Formula & Symmetry & Theory & Maximum polar-mode LO frequency ω$_{LO}$ [1/cm] \\
\hline
trigonal Mn$_{4}$B$_{2}$S$_{6}$O$_{25}$ & P$\bar{3}$ & r2SCAN+U and HSE06 & 1455 \\